First-principles data

Task: estimate the DFT-LDA result for Pb2LaNbO6 [Pmm2].
Answer: theoretical smallest direct gap 1.924 eV

Q: What does r2SCAN meta-GGA give for La2Zr4C5 [R-3m]?
A: The net moment is 0.00 μB per atom.